First-principles data

Crystal; Symmetry; Functional; Net magnetic moment [μB/atom]
Lu7YTa8O32; C2; r2SCANh; 0.00